[r2SCAN+rVV10] melt-quenched amorphous As5Sb60Se35 (remark: a learned potential made the glass; its conductivities tend to be high): glass-limit thermal conductivity at 300 K from Cahill's formula = 0.30 W/m·K, κ_min (Cahill-Pohl, high-T limit) = 0.30 W/m·K, longitudinal sound velocity = 2.51 km/s, shear sound velocity = 1.37 km/s